Computed values

At the PET-MAD-S 1.6 (machine-learned potential) level, CaTiCl6 (space group R-3m) shows a volume of the unit cell (hexagonal axes, Z = 3) of 831.9 Å³ and a volume per atom of 34.66 Å³. At the r²SCAN level, Ba2CePaO6 (space group C2/m) shows a conventional cell volume of 352.8 Å³ and a number of formula units Z of 2. According to r²SCAN, Ba2Ge2Bi (space group Pmn21) has a conventional cell volume of 751.6 Å³, a number of formula units Z of 4 and a volume per atom of 37.58 Å³. At the GGA-PBEsol level, PbHg5Se6 (space group C2/m) shows a cell volume V of 567.9 Å³ and a number of atoms in the cell of 24. According to PET-OMAD-S (machine-learned potential), W2CuAl5 (space group P4/mmm) has a cell volume V of 115.3 Å³ and a number of formula units Z of 1. At the r²SCAN level, MgCd2ZnS4 (space group R3m) shows a unit cell volume (hexagonal axes) of 557.1 Å³ and a number of formula units Z of 3. At the SevenNet-0 (machine-learned potential) level, Mn2IrRh2PtAl2 (space group P-4m2) shows a cell volume (Z = 1) of 112.5 Å³. According to HSE, Ba3SrO4 (space group Cmmm) has a unit cell volume of 322.3 Å³ and a number of formula units Z of 2. According to GGA-PBEsol, AlInP2 (space group P3m1) has a unit-cell volume of 253.5 Å³ and a number of formula units Z of 3. According to PBE+D3, 2H-tin(IV) sulfide (space group P-3m1) has a unit-cell volume (3 atoms) of 69.87 Å³ and a volume per atom of 23.29 Å³. At the GAM level, BeCuS2 (space group P-4m2) shows a conventional cell volume (4 atoms) of 66.58 Å³. According to GGA-PBEsol, osmium sesquisilicide (space group Pbcn) has a unit cell volume (Z = 8) of 558.4 Å³. According to revPBE, Al2AsSb (space group P3m1) has a unit cell volume of 108.9 Å³, a number of formula units Z of 1 and a volume per atom of 27.22 Å³. According to GGA-PBEsol, AgGa (space group Pm-3m) has a conventional cell volume of 33.78 Å³, a number of formula units Z of 1 and a volume per atom of 16.89 Å³. According to PW91, CsGeI2Br (space group Pmmm) has a cell volume of 202.6 Å³ and a number of atoms in the cell of 5. At the MEAM (force field) level, CoCu3 (space group Pm-3m) shows a unit cell volume (Z = 1) of 47.18 Å³. According to PET-MAD-S 1.6 (machine-learned potential), TiVGeSi3 (space group C2) has a unit-cell volume of 163.2 Å³ and a number of formula units Z of 2. According to r²SCAN, silicon carbide (space group P3) has a unit-cell volume of 292.9 Å³, a number of atoms in the cell of 28 and a volume per atom of 10.46 Å³. According to r2SCAN+D3(BJ), La2CCl2 (space group P-3m1) has a cell volume of 130.3 Å³, a number of atoms in the cell of 5 and a volume per atom of 26.05 Å³. At the GGA-PBEsol level, LuMn2Al5 (space group I4/mmm) shows a unit cell volume of 245.1 Å³ and a number of formula units Z of 2. At the HSE level, ScCdNi4 (space group F-43m) shows a unit cell volume of 318.1 Å³, a number of formula units Z of 4 and a volume per atom of 13.26 Å³. According to PET-OMat-S (machine-learned potential), NiCoAl4 (space group P3m1) has a volume of the conventional unit cell of 82.46 Å³, a number of atoms in the cell of 6 and a volume per atom of 13.74 Å³. According to GGA-PBEsol, scandium trifluoride (space group P-3m1) (remark: doubtful) has a volume of the conventional unit cell of 47.65 Å³ and a number of atoms in the cell of 4. According to r2SCANh, ScSbS3 (space group Pnma) has a volume of the conventional unit cell (20 atoms) of 443.8 Å³.